Simulation summary

| compound | symmetry | theory | result |
|---|---|---|---|
| Al(TeO3)F | P21/c | r²SCAN | isochoric heat capacity (50 K) 13.2 J/(mol K); isochoric heat capacity (100 K) 40.2 J/(mol K); isochoric heat capacity (200 K) 84.0 J/(mol K); isochoric heat capacity (298 K) 109.2 J/(mol K); isochoric heat capacity (600 K) 136.8 J/(mol K); isochoric heat capacity (1000 K) 144.6 J/(mol K) |
| MnIr3 | C2/m, #12 | r²SCAN | energy above hull 28 meV/atom; cohesive energy 6.38 eV/atom; states at Fermi level 0.68 per eV per atom; unenhanced Sommerfeld coefficient 6.44 mJ/(mol K²); density 18.7 g/cm³; formation energy with spin-orbit coupling -0.229 eV/atom |
| GeNb3S6 | P6_3/mcm, #193 | r²SCAN | vibrational entropy (50 K) 22 J/(mol K); vibrational entropy (100 K) 71 J/(mol K); vibrational entropy (200 K) 176 J/(mol K); vibrational entropy (298 K) 258 J/(mol K); vibrational entropy (600 K) 421 J/(mol K); vibrational entropy (1000 K) 546 J/(mol K) |
| CrNp2S6 | P21/c | r²SCAN | energy above hull 81 meV/atom; cohesive energy 4.80 eV/atom; states at Fermi level 0.28 per eV per atom; unenhanced Sommerfeld coefficient 5.94 mJ/(mol K²); density 6.55 g/cm³; formation energy with spin-orbit coupling -1.466 eV/atom |
| Ba2RhPt4Sb3 | P-4m2, #115 | r²SCAN | energy above hull 95 meV/atom; cohesive energy 4.71 eV/atom; states at Fermi level 0.58 per eV per atom; unenhanced Sommerfeld coefficient 13.7 mJ/(mol K²); density 10.84 g/cm³; formation energy with spin-orbit coupling -0.694 eV/atom |
| LiRh2Al | Fm-3m, #225 | PBEsol+DMFT | electronic heat capacity coefficient γ 4.432 mJ/(mol K²) |
| MnVO3 | P-1 | r2SCAN+U | vibrational entropy (50 K) 3.5 J/(mol K); vibrational entropy (100 K) 18.0 J/(mol K); vibrational entropy (200 K) 55.5 J/(mol K); vibrational entropy (298 K) 90.0 J/(mol K); vibrational entropy (600 K) 165.0 J/(mol K); vibrational entropy (1000 K) 226.0 J/(mol K) |
| Ni2Pt5Si | Pbam | r²SCAN | energy above hull 59 meV/atom; cohesive energy 5.61 eV/atom; states at Fermi level 0.45 per eV per atom; unenhanced Sommerfeld coefficient 8.48 mJ/(mol K²); density 16.77 g/cm³; formation energy with spin-orbit coupling -0.293 eV/atom |